Calculated properties

- AlAsNi₂ (#26): PBE unit-cell volume (Z = 2) 108.6 Å³, volume per atom 13.57 Å³
- Al₄Au₂Ca₂PdPt (#38): PBEsol unit-cell volume 385.5 Å³, number of formula units Z 2
- BaFe₂HfO₆ (#123): PBEsol unit-cell volume (10 atoms) 104.8 Å³
- PbIn (R-3m): MACE-MPA-0 (machine-learned potential) unit-cell volume (hexagonal axes) 178.6 Å³, number of formula units Z 3